Crystal	Symmetry	Theory	Result
Rh₂TiAl	I4/mmm	r2SCAN	resistivity times mean free path along worst axis 86.8 ×10⁻¹⁶ Ω m²
SrMgZn₂In	Imm2	r2SCAN	resistivity times mean free path along worst axis 14.8 ×10⁻¹⁶ Ω m²
CaAuInAl	C2/m	r2SCAN	resistivity times mean free path along worst axis 24.0 ×10⁻¹⁶ Ω m²
Ca₂Mg₃Si₄	C2/m	r2SCAN	resistivity times mean free path along worst axis 108 ×10⁻¹⁶ Ω m²
TiTaMnRh	P4mm	r2SCAN	resistivity times mean free path along worst axis 11.7 ×10⁻¹⁶ Ω m²
ScCu₅Zn₇	Imm2	r2SCAN	resistivity times mean free path along worst axis 15.0 ×10⁻¹⁶ Ω m²
TmFe₆Ga₆	Immm	r2SCAN	resistivity times mean free path along worst axis 29.2 ×10⁻¹⁶ Ω m²; spin polarisation of current 68 %
MnRu2	Cm	r2SCAN	resistivity times mean free path along worst axis 20.7 ×10⁻¹⁶ Ω m²
Sr₈NiAg₂	C2/m	r2SCAN+rVV10	resistivity times mean free path along worst axis 58.0 ×10⁻¹⁶ Ω m²; spin polarisation of current -39 %
Hf₄GaC₂As	P6̄m2	r2SCAN	resistivity times mean free path along worst axis 51.8 ×10⁻¹⁶ Ω m²
Ca₅Zn₄Ga	P4/mmm	r2SCAN	resistivity times mean free path along worst axis 13.6 ×10⁻¹⁶ Ω m²
CaPtAs	P6̄m2	r2SCAN	resistivity times mean free path along worst axis 122 ×10⁻¹⁶ Ω m²
Nb₃V₃Pt₂	R32	r2SCAN	resistivity times mean free path along worst axis 18.8 ×10⁻¹⁶ Ω m²; spin polarisation of current -3 %
LaYPtCu	Amm2	r2SCAN	resistivity times mean free path along worst axis 18.9 ×10⁻¹⁶ Ω m²
InSb₂Te₄	Cmcm	r2SCAN+rVV10	resistivity times mean free path along worst axis 69.1 ×10⁻¹⁶ Ω m²
BaCo₂Ge₂	Fddd	r2SCAN	resistivity times mean free path along worst axis 46.3 ×10⁻¹⁶ Ω m²
Ba5SnI4	I4/m	r2SCAN+rVV10	resistivity times mean free path along worst axis 39.6 ×10⁻¹⁶ Ω m²
WNi₉Si₂	P4/mmm	r2SCAN	resistivity times mean free path along worst axis 39.8 ×10⁻¹⁶ Ω m²
Gd₂ThMg	P4/mmm	r2SCAN	resistivity times mean free path along worst axis 33.8 ×10⁻¹⁶ Ω m²
VMo₄	C2/m	r2SCAN	resistivity times mean free path along worst axis 8.22 ×10⁻¹⁶ Ω m²
Ca3In2Bi4	Pnnm	r2SCAN+rVV10	resistivity times mean free path along worst axis 764 ×10⁻¹⁶ Ω m²
Fe₇SnN₂	P4/mmm	r2SCAN	resistivity times mean free path along worst axis 37.4 ×10⁻¹⁶ Ω m²; spin polarisation of current -20 %
SrCuZn	P-6m2	r2SCAN	resistivity times mean free path along worst axis 16.8 ×10⁻¹⁶ Ω m²
Sc₂FeAuC	P4/mmm	r2SCAN	resistivity times mean free path along worst axis 28.5 ×10⁻¹⁶ Ω m²